DFT results

Calculations on MgPd3Al9 (space group C2/m) with r²SCAN yield a formation enthalpy of -0.4 eV atom⁻¹.

With optB86b-vdW, we obtain for ErAu (space group Pm-3m) a formation enthalpy of -0.9 eV atom⁻¹.